Computed values

[r2SCAN meta-GGA] CsSnCO3F (P-6m2): calculated E_g = 3.01 eV
[DFT-LDA] Ta3Nb3Ir2 (Pmm2): calculated E_g = 0.00 eV